DFT results

| Compound | Space group | Method | DOS(E_F) [per eV per atom] |
|---|---|---|---|
| Pd12P5 | I4/m | r²SCAN | 0.45 |
| YbNi4B | P6/mmm | r²SCAN | 1.06 |
| Hf3Mn2Rh | P4/mmm | r²SCAN | 0.65 |
| Mg3AgAu | Pm-3m | r²SCAN | 0.32 |
| Mg2In6Ga | C2/m | r²SCAN | 0.38 |
| MnCu4Sn | F-43m | r²SCAN | 0.15 |
| BaOSb2Sc2 | P4/mmm | r2SCAN+rVV10 | 0.15 |
| InZnZr | C2/m | r²SCAN | 0.50 |
| Hg5Tl2Te | Cm | r²SCAN | 0.063 |
| Pd4SbSn | Pnma | r²SCAN | 0.25 |
| Ag2Ca3Zn4 | C2/m | r²SCAN | 0.57 |
| La6GaSn | P4/mmm | r²SCAN | 1.16 |
| Ca2In3Ir2 | C2/m | r²SCAN | 0.44 |
| Y4Ga6Al7 | Im-3m | r²SCAN | 0.36 |
| Pd2Se3Te | C2/m | r2SCAN+rVV10 | 0.40 |
| Ba2Ga4SnZn3 | P-4m2 | r²SCAN | 0.38 |
| LiPrSn | P6_3mc | r²SCAN | 0.19 |
| Hg·NH3 | Aem2 | r2SCAN+rVV10 | 0.052 |
| Au2CuHf3Zn3 | P-62m | r²SCAN | 0.26 |
| Ga2InSe4 | P-42m | r2SCAN+rVV10 | 0.33 |
| NiTi3 | Pm-3n | r²SCAN | 0.88 |
| Au2CuPd | Fm-3m | r²SCAN | 0.29 |
| AuCu4 | I4/m | r²SCAN | 0.28 |
| Cs2EuO12V4 | P4/mmm | r²SCAN | 0.42 |
| Ag9Au4Zn11 | Cmmm | r²SCAN | 0.24 |
| Au2Co2Zr5 | Cmce | r²SCAN | 0.87 |
| C5Hf5Nb | C2/m | r²SCAN | 0.26 |
| AgCe3Cs4S8 | R-3m | r2SCAN+rVV10 | 0.92 |
| Se2Ta2Te | C2/m | r2SCAN+rVV10 | 0.39 |
| Mg2Rh | I4/mmm | r²SCAN | 0.30 |
| TaNbMn2 | Fm-3m | r²SCAN | 0.30 |
| Ba5Pd6 | Cmmm | r²SCAN | 0.17 |